First-principles data

Formula, Symmetry, System, Theory, Remark, Result
Pr2Rh3Si, R-3m, -, r²SCAN, -, worst-axis ρ0λ 16.5 ×10⁻¹⁶ Ω m²
HfTi₂Cr₂N₅, "R3m, No. 160", "R3m-type order, 10% pairs of dissimilar atoms", r²SCAN, not the ground state; doubtful, volume per atom 10 A^3/atom
U₃As₄, "I-43d, No. 220", -, r²SCAN, -, volume per atom 23 A^3/atom
Zr₂Mn₂GaGeC₂, "P-6m2, No. 187", 1/1 superlattice, PET-OMat-S (machine-learned potential), -, modulus of rigidity (Hill average) 74.77 GPa; VRH-averaged elastic modulus E 189.2 GPa; single-crystal elastic constant C11 230.4 GPa; single-crystal elastic constant C12 91.15 GPa; single-crystal elastic constant C13 91.44 GPa; single-crystal elastic constant C33 203.7 GPa
tetragonal MoSi₂(101) contact on hexagonal InN(10-10), -, -, r²SCAN+rVV10 with HSE06 band edges, this method failed a lab check: a barrier's change between two metals on one substrate, n-type SBH -0.647 eV; p-type SBH 1.33 eV
Cu₅MnF₁₂, "C2/m, No. 12", -, HSE, -, max abs(m) in Mn atomic spheres 4.14 μB; max abs(m) in Cu atomic spheres 0.84 μB
NiAg, "R-3m, No. 166", -, r²SCAN, -, volume per atom 14 A^3/atom
Ti₅AlPb₂, "I4/mcm, No. 140", "(101) face, thickness t = 9.3 Å", GGA-PBEsol, -, γ_surf 1.7 J/m^2
LaNiAl₃, "I4mm, No. 107", -, r²SCAN, -, Ni quadrupolar coupling constant CQ (absolute value) 5.63 MHz; max. NQR freq. (Ni) 2.82 MHz
LaMoN₃, "Pm, No. 6", -, r²SCAN shifted to the HSE06 gap, -, n∞ 3.23; optical dielectric constant 10.5; refractive index at a wavelength of 589 nm 3.78; birefringence Δn at long wavelengths 0.439; optical birefringence at 589 nm 0.945; direct-transition absorption onset at α = 1 × 10⁴ cm⁻¹ 1.92 eV
La2Rh2Al3, C2/m, -, r²SCAN, -, 5d orbital population per La atom (occupied states) 2.2; La 5d-band center vs. EF (occupied states) -2.26 eV; 4f orbital population per La atom (occupied states) 0.2; La 4f-band center vs. EF (occupied states) -1.72 eV; 4d orbital population per Rh atom (occupied states) 8.4; Rh 4d-band center vs. EF (occupied states) -2.75 eV
Ba₅Se₄S, "Immm, No. 71", "Se interstitial, at the allowed chemical potentials that minimize its formation energy", r²SCAN+rVV10 with HSE06 band edges, further charges may be stable, "formation energy (charge +2, Fermi level at VBM) 0.40 eV"
nickel orthoborate (Ni₃(BO₃)₂), "Pnnm, No. 58", -, r²SCAN, -, ΔHf -1.8 eV per atom
Bi₃CmO₆, "R3, No. 146", -, r²SCAN, -, in-plane (ab) hole effective mass 1.1 m_0; hole mass parallel to the c-axis 8.2 m_0
MgHf₂Ti₃N₆, "C2/m, No. 12", -, r²SCAN, -, 5d orbital population per Hf atom (occupied states) 2.3; Hf 5d-band center vs. EF (occupied states) -5.06 eV; 3d orbital population per Ti atom (occupied states) 2.4; Ti 3d-band center vs. EF (occupied states) -3.83 eV; 2p orbital population per N atom (occupied states) 4.3; N 2p-band center vs. EF (occupied states) -5.17 eV
InSbSe, "Pm, No. 6", -, r²SCAN+rVV10, -, 5s orbital population per In atom (occupied states) 1.1; VBM-referenced center of mass of the occupied In 5s partial DOS -5.66 eV; 5p orbital population per In atom (occupied states) 1.6; 5s orbital population per Sb atom (occupied states) 1.7; VBM-referenced center of mass of the occupied Sb 5s partial DOS -8.53 eV; 5p orbital population per Sb atom (occupied states) 3.2
Te₂SO₇, "Pmn2₁, No. 31", "O interstitial, at the allowed chemical potentials that minimize its formation energy", r²SCAN+rVV10 with HSE06 band edges, "The perfect crystal gains by a distortion that a defect or a carrier set off in another calculation, so it is probably unstable at 0 K, and these numbers are for the undistorted form", "formation energy (charge +1, Fermi level at VBM) 1.68 eV; formation energy (charge 0, Fermi level at VBM) 2.77 eV; formation energy (charge -2, Fermi level at VBM) 6.08 eV"
Mo₇B₂, "P2₁/m, No. 11", -, r²SCAN, -, volume per atom 13 A^3/atom
KLiPbF₆, "P-31c, No. 163", -, r²SCAN, -, mean atoms-in-molecules (AIM) basin volume for K 20.7 Å^3; mean atoms-in-molecules (AIM) basin volume for Li 3.0 Å^3; mean atoms-in-molecules (AIM) basin volume for Pb 13.2 Å^3; mean atoms-in-molecules (AIM) basin volume for F 17.1 Å^3
AgZn₅C₃, "P6mm, No. 183", -, r²SCAN, -, net magnetic moment μ 0.0 μB/atom
Sc₃HfAl₈, "R3m, No. 160", -, r²SCAN, -, density of states at the Fermi level 0.39 per eV per atom
amorphous Sb31Te37Se32, -, -, r²SCAN with HSE06's shift, a learned potential made the glass, refractive index (1550 nm) 4.584
Li2Po, Fm-3m, -, r²SCAN+rVV10, -, volume per atom 25 A^3/atom
Ca2Sn3, P4/mbm, -, r²SCAN, -, Sn–Sn nearest-neighbor distance 2.87 Å; nearest-neighbour Ca–Sn distance 3.22 Å
TiGeSn₂S₄Se₄, "P1, No. 1", -, r²SCAN+D3(BJ), -, ΔHf -0.6 eV per atom
Ba₂La₃S₆, "C2/m, No. 12", -, r²SCAN+rVV10, -, density of states at the Fermi level 0.31 per eV per atom
Mn3Co2Ni, P-3m1, (01-11) surface, r²SCAN, -, γ_surf 2.2 J/m^2
CuZn(110)/GaTe monolayer, -, -, r²SCAN+rVV10, -, unrelaxed work of separation W_sep 0.415 J/m^2
ScSI, Pmmn, -, r²SCAN+rVV10, -, nearest-neighbour Sc–S distance 2.55 Å; nearest-neighbour Sc–I distance 2.88 Å
LaMg₇Cu₅, "Imm2, No. 44", -, r²SCAN, -, intensity reflection coefficient at 450 nm 61 %; intensity reflection coefficient at 550 nm 69 %; intensity reflection coefficient at 633 nm 69 %; intensity reflection coefficient at 650 nm 70 %
Li₂YScSe₄, "P2/m, No. 10", -, r²SCAN, -, "hole effective mass at 2° from the a* axis 0.51 m_0; hole effective mass at 2° from the c axis 1.1 m_0; m*h,b 1.2 m_0"
thallium metavanadate (TlVO₃), "Pbcm, No. 57", -, r²SCAN, -, F_vib(50 K) 59 meV per atom; F_vib(100 K) 53 meV per atom; F_vib(200 K) 33 meV per atom; F_vib(298 K) 5 meV per atom; F_vib(600 K) -119 meV per atom; F_vib(1000 K) -338 meV per atom